Simulation summary

| crystal | symmetry | method | result |
|---|---|---|---|
| Ge1 Ru2 Si3 | Pn-3m, cubic | r2SCAN meta-GGA | unit cell volume 185.1 Å³; number of atoms in the cell 12 |
| B7 Co12 Hf2 | P-6, hexagonal | r2SCAN meta-GGA | conventional cell volume (Z = 1) 196.3 Å³ |
| N7 Sc5 Y2 | R-3m, rhombohedral | PET-MAD-S 1.6 (machine-learned potential) | volume of the conventional unit cell (hexagonal axes, Z = 3) 513.3 Å³; volume per atom 12.22 Å³ |
| Rh5GaAl2 | Pbam | r2SCAN meta-GGA | unit cell volume 217.0 Å³; number of atoms in the cell 16 |
| 1T-NbSe2 | P-3m1 | BEEF-vdW | unit cell volume (3 atoms) 70.00 Å³ |
| Hf1 O4 Zn2 | Fd-3m, cubic | DFT-LDA | cell volume (56 atoms) 622.6 Å³; volume per atom 11.12 Å³ |
| Li3N | P6/mmm | AM05 | unit cell volume (Z = 1) 45.68 Å³; volume per atom 11.42 Å³ |
| Fe2 H13 Li5 | R-3, rhombohedral | DFT (PBE) | unit-cell volume (hexagonal axes, Z = 3) 409.2 Å³ |
| Cs1 P2 Rb1 Zn2 | P-3m1, trigonal | DFT (PBEsol) | unit cell volume 158.7 Å³; number of atoms in the cell 6; volume per atom 26.46 Å³ |
| Ti2N2F | I4/mmm | r2SCAN meta-GGA | unit-cell volume 105.1 Å³; number of atoms in the cell 10 |
| rock-salt InN | Fm-3m, cubic | GFN1-xTB (tight binding) | unit cell volume 114.8 Å³; number of formula units Z 4 |
| Cu1 Ga1 W2 | Pmmm, orthorhombic | DFT (PBEsol) | cell volume V 57.24 Å³; number of atoms in the cell 4 |